Formula	Symmetry	Method	Pressure derivative of the band gap [meV/GPa]	Calculated slope of Eg versus the natural logarithm of volume [eV]	Calculated V(∂Eg^dir/∂V) [eV]	Bulk modulus under hydrostatic loading [GPa]
Ag3 Ge3 P6 Sn2	I-43m	DFT-r2SCAN	-25.4	1.78	1.89	70.0